Calculated properties

| crystal | space group | system | functional | remark | total magnetic moment per atom [μ_B/atom] |
|---|---|---|---|---|---|
| LuCo2Al | Fm-3m | - | DFT-LDA | - | 0.00 |
| NiPt5Cu4 | P42 | - | DFT (PBE) | - | 0.11 |
| ThZr2B6 | P6/mmm | - | DFT (r2SCAN) | - | 0.00 |
| LiTlPb2 | P4/mmm | - | DFT (r2SCAN) | - | 0.00 |
| scandium platinum germanide ScPt2Ge | Pnma | - | DFT (r2SCAN) | - | 0.00 |
| Sr2MnTeO6 | Fm-3m | - | r2SCAN+U | - | 0.00 |
| K3CoF6 | P-1 | - | r2SCAN+U | - | 0.00 |
| calcium iridium germanide CaIrGe2 | Cmcm | - | DFT (r2SCAN) | - | 0.00 |
| PbCuSeF | P4/nmm | - | r2SCAN+rVV10 | - | 0.00 |
| AcSiH | Cmcm | - | DFT (r2SCAN) | - | 0.00 |
| Rb2(N3)I | P4/mbm | - | r2SCAN+rVV10 | - | 0.00 |
| osmium cobalt germanide Os2CoGe | I4/mcm | - | DFT (r2SCAN) | - | 0.00 |
| ordered Sr0.5Ca0.5O | R-3m | - | r2SCAN+rVV10 | - | 0.00 |
| intermetallic Sr3Pd4Pt2Zn6 | I4/mmm | - | r2SCAN+rVV10 | - | 0.00 |
| intermetallic Ag2CuRu | P3m1 | on the lattice of Ag2CuAl | DFT-LDA | doubtful | 0.00 |
| barium copper zinc antimonide Ba2CuZn2Sb3 | P6_3/mmc | - | hybrid DFT (HSE06) | - | 0.00 |
| RuBi4Br2 | I4/m | - | DFT (PBE) | - | 0.00 |
| lithium nickel hydride LiNiH2 | P4/mmm | - | DFT (r2SCAN) | - | 0.00 |
| Ti2CoCu | P4/mmm | - | DFT (r2SCAN) | - | 0.01 |
| lithium zirconium telluride LiZrTe2 | P-3m1 | - | r2SCAN+rVV10 | - | 0.00 |
| erbium copper silicide ErCu2Si2 | I4/mmm | - | DFT (PBE) | 4f moments left out | 0.00 |
| CsClO4 (cesium perchlorate) | P-3m1 | - | DFT (r2SCAN) | - | 0.00 |
| sodium palladium hydride Na2PdH4 | P4/mmm | - | hybrid DFT (HSE06) | - | 0.00 |
| Ca4YAs3 | I4/mcm | - | DFT (PBE) | - | 0.00 |
| Rb5Tl2In2I9 | P-3m1 | - | DFT (r2SCAN) | - | 0.00 |
| Cu3NbS4 (copper niobium sulfide) | Fmm2 | - | r2SCAN+rVV10 | - | 0.00 |
| RbBe2CN3 | Amm2 | - | r2SCAN+rVV10 | - | 0.00 |
| cerium nickel boride CeNi3B2 | P6/mmm | - | DFT (r2SCAN) | - | 0.21 |
| lutetium iridium germanide Lu3Ir4Ge4 | Immm | - | DFT (r2SCAN) | - | 0.00 |
| CaTa2O6 (calcium metatantalate) | P4/mmm | - | DFT (r2SCAN) | - | 0.00 |
| CsIF6 (cesium hexafluoroiodate(V)) | R-3 | - | DFT (PBE) | - | 0.00 |
| Ac2ScSiAs | P4/nmm | - | DFT (r2SCAN) | the magnetic order is undecided | 0.00 |